First-principles data

We ran DFT (r2SCAN) on monoclinic SnTaNbSO₅ (Cm) and found that its direction-averaged hole mass m_h (harmonic mean) is 0.804 mₑ.